Q: What does r2SCAN+rVV10 give for LiHoS2 (P-421m)?
A: The unit cell volume is 165.5 Å³ and the number of formula units Z is 2.

Q: What does r²SCAN give for Hg4SSe2Te (I-42m)?
A: The conventional cell volume is 479.9 Å³, the number of formula units Z is 2 and the volume per atom is 30.00 Å³.

Q: What does HSE06+D3 give for CSe2 (P42/mnm)?
A: The conventional cell volume is 214.0 Å³, the number of formula units Z is 2 and the volume per atom is 35.67 Å³.

Task: estimate the r²SCAN result for In₄GaAsSb₄ (R3m).
Answer: unit cell volume (hexagonal axes, 30 atoms) 977.9 Å³